Computed values

* NaReO4 in P3121: r2SCAN magnetic moment 0.00 μB/formula unit